La3NpO8 in No. 63, neptunium-237 Mössbauer spectra by r²SCAN -> isomer shift at Np nuclei (NpAl2 standard) -85 mm/s, quadrupolar coupling constant at the Np nucleus -20.47 mm/s, main component V_zz of the EFG tensor at Np -10.5 ×10²¹ V/m², electric field gradient asymmetry η at the neptunium nucleus 0.30
Rb6NpO6 in No. 148, neptunium-237 Mössbauer spectra by r²SCAN -> isomer shift at Np nuclei (NpAl2 standard) -58 mm/s
Li2NpPuN4 in No. 119, neptunium-237 Mössbauer spectra by r²SCAN -> isomer shift at Np nuclei (NpAl2 standard) -47 mm/s
NpAsS in P21/m, 237Np Mössbauer spectrum by r²SCAN -> isomer shift at Np nuclei (NpAl2 standard) 23 mm/s
RbCoNpN3 in No. 2, neptunium-237 Mössbauer spectra by r²SCAN -> isomer shift at Np nuclei (NpAl2 standard) -30 mm/s
TlNp2F8 in No. 12, neptunium-237 Mössbauer spectra by r²SCAN -> isomer shift at Np nuclei (NpAl2 standard) 15 mm/s
Cs2NpI4Cl2 in C2/m, 237Np Mössbauer spectrum by r²SCAN -> isomer shift at Np nuclei (NpAl2 standard) -1 mm/s
Rb3La2NpTe6 in No. 12, neptunium-237 Mössbauer spectra by r²SCAN+rVV10 -> isomer shift at Np nuclei (NpAl2 standard) 25 mm/s